Calculated properties

compound; space group; system; functional; remark; result
Eu on top of β-Ga2O3 (001); -; -; r2SCAN; -; interfacial energy -4.46 J m-2
BiSbTe2Se2; No. 8; (1+1) SL; PBEsol; -; heat of formation -0.16 eV atom⁻¹
ZnHg2PbF8; No. 10; -; r2SCAN + SOC; -; "magnitude of the valence-band spin splitting 0.00 meV; valence-band linear Rashba/Dresselhaus spin-splitting coefficient 0.00 eV Å; CB spin splitting 0.00 meV; k-linear conduction-band spin-splitting coefficient 0.00 eV Å"
TaLa3S7; No. 173; -; r2SCAN; -; bulk modulus B_0 56 GPa
AlAs0.75P0.25/Al0.25Ga0.75As0.5P0.5, coherently strained to (001)-oriented AlAs0.375P0.625; -; -; HSE06 + SOC; -; "CBO (Al0.25Ga0.75As0.5P0.5 relative to AlAs0.75P0.25) 0.420 eV; VBO (AlAs0.75P0.25 relative to Al0.25Ga0.75As0.5P0.5) -0.268 eV; calculated E_g(AlAs0.75P0.25) 1.876 eV; calculated E_g(Al0.25Ga0.75As0.5P0.5) 2.028 eV"
TiIn3Sc3S8; No. 166; -; r2SCAN; -; "scandium electric field gradient (V_zz) -0.80 ×10²¹ V/m²; electric field gradient asymmetry η at the scandium nucleus 0.60; Sc quadrupolar coupling constant C_Q (absolute value) 4.27 MHz; highest NQR transition frequency for Sc 0.881 MHz; indium electric field gradient (V_zz) -3.81 ×10²¹ V/m²; electric field gradient asymmetry η at the indium nucleus 0.18"
K2NpCl6; C2/m; -; r2SCAN+rVV10; -; "electron effective mass at 8° from the normal to the ab plane 8.0 m_e; effective mass of electrons along the crystallographic b axis 11 m_e; electron mass 8° off the a-axis 15 m_e"
InGaZnO4 (IGZO); No. 10; N-Li pair (N_{O}–Li_{Zn}), ordered alloy phase; HSE06; shallow levels aren't counted; lowest stable charge state q_min -2 e
InAuAgLa; No. 216; -; r2SCAN; -; "shear modulus μ 18.0 GPa; E-modulus 50.2 GPa; Poisson's ratio 0.39; density 9.97 g cm⁻³; B 79.0 GPa; universal anisotropy index (5G_V/G_R + K_V/K_R − 6) 0.02"
CeTeS; No. 62; -; HSE06; -; max. abs. magnetic moment per Ce atom (within atomic spheres) 0.83 μ_B
Mn2Pd4AlSn; R-3m; -; r2SCAN; -; "shear modulus μ 45 GPa; E-modulus 123 GPa"
Al(TeO3)F; P21/c; -; r2SCAN; -; "Al rms displacement from equilibrium along a, ⟨u_a²⟩^(1/2), at 298 K 0.075 Å; RMS atomic displacement (Al, b axis, 298 K) 0.066 Å; root-mean-square displacement of aluminum along the c axis at 298 K 0.065 Å; Te rms displacement from equilibrium along a, ⟨u_a²⟩^(1/2), at 298 K 0.066 Å; RMS atomic displacement (Te, b axis, 298 K) 0.071 Å; root-mean-square displacement of tellurium along the c axis at 298 K 0.061 Å"
NpK4S5; No. 87; -; r2SCAN+rVV10; -; "DOS effective mass m_d* of the conduction band 6.6 m_e; N_c at room temperature 4.3e+20 cm^-3; separation between the lowest conduction band and the next one of the same spin 0.25 eV; effective mass of a hole (m*_h) 11 m_e; effective hole mass for density of states calculations 6.8 m_e; effective valence band density of states (300 K) 4.4e+20 cm^-3"
Pt on top of BP (110); -; -; r2SCAN with HSE06 band edges; "this method failed a lab check: a barrier's change between two contacts on one III–V crystal; this method failed a lab check: a barrier's change between two nitrides or other such compounds on Si or Ge"; "electron Schottky barrier 1.24 eV; hole Schottky barrier 0.703 eV"
enargite-type copper selenophosphate; -; N dopant on a Se site (N_{Se}), Wyckoff 2a (0, 0.15, 0.62), at the chemical potential limit that most favors the defect; r2SCAN with HSE06 band edges; -; formation energy (E_F = E_g/2) 1.59 eV
Bi (0001)/LaScO3 (001) (orthorhombic perovskite type) stack; -; -; r2SCAN+rVV10; -; metal–substrate distance 2.68 Å